First-principles data

crystal, symmetry, theory, remark, result
Bi₃O₄At, "P4/mmm, #123", hybrid DFT (HSE06), -, cell volume 156.5 Å³; number of formula units Z 1
Au₅BiS₄, "P1̄, #2", PET-OMat-S (machine-learned potential), -, volume of the conventional unit cell (Z = 1) 247.2 Å³
cubic zirconium dioxide, -, WC, -, unit cell volume 131.0 Å³; number of atoms in the cell 12
Ca₂TiTaN₄, "P2/m, #10", DFT (r2SCAN), -, unit-cell volume (Z = 1) 94.24 Å³; volume per atom 11.78 Å³
Ba₂SrZr₃O₉, "Pmm2, #25", rigid-ion Morse (force field), doubtful, conventional cell volume 219.7 Å³; number of formula units Z 1
ordered Hf₁.₅ZrTi₀.₅Sn, "Fmmm, #69", DFT (r2SCAN), -, unit-cell volume (32 atoms) 679.3 Å³; volume per atom 21.23 Å³
Ga₄AsBi₃, "R3m, #160", optPBE-vdW, -, unit cell volume (hexagonal axes) 753.5 Å³; number of formula units Z 3; volume per atom 31.39 Å³
BaPbHf₂O₆, "Imm2, #44", PET-OMAD-S (machine-learned potential), -, cell volume (20 atoms) 284.1 Å³
GaAlAsSb, "P3m1, #156", DFT (PBEsol), -, volume of the conventional unit cell 308.6 Å³; number of formula units Z 3; volume per atom 25.72 Å³
barium arsenide, "P3̄m1, #164", BEEF-vdW, -, cell volume V (Z = 1) 195.7 Å³; volume per atom 39.15 Å³
WTiC2, P-6m2, DFT (PBE), -, unit cell volume 48.20 Å³; number of atoms in the cell 4
NiIn2, Fm-3m, DFT (r2SCAN), -, unit cell volume (12 atoms) 234.9 Å³